Simulation summary

Compound  Symmetry  Functional  Remark  Result
TlLaCu2Cl6  R-3  PET-MAD-S 1.6 (machine-learned potential)  -  volume of the conventional unit cell (hexagonal axes) 920.0 Å³; number of formula units Z 3
ordered Sn$_{0.75}$Ge$_{0.25}$O$_2$  R$\bar{3}$  optB88-vdW  -  unit cell volume (hexagonal axes) 401.5 Å³; number of atoms in the cell 36; volume per atom 11.15 Å³
SrRh$_3$B$_2$  P6/mmm  PBE  -  volume of the conventional unit cell 82.14 Å³; number of formula units Z 1
Rb$_2$Zn$_2$O$_3$  C2/m  r2SCAN  -  unit cell volume 229.9 Å³; number of formula units Z 2; volume per atom 16.42 Å³
Ti$_2$CO$_2$  I$\bar{4}$m2  BLYP  -  volume of the unit cell (Z = 2) 143.8 Å³
silicon carbide  Cm  non-SCC DFTB (tight binding)  doubtful: it relaxed to a cell whose proportions differ from the given one's by over 8%  volume of the conventional unit cell 193.2 Å³; number of formula units Z 8; volume per atom 12.07 Å³
lanthanum yttrium oxide  R$\bar{3}$  r²SCANh  -  volume of the unit cell (hexagonal axes) 479.4 Å³; number of formula units Z 6
MnMoFe$_2$As$_4$  Pm  HSE06  -  unit cell volume 129.9 Å³; number of formula units Z 1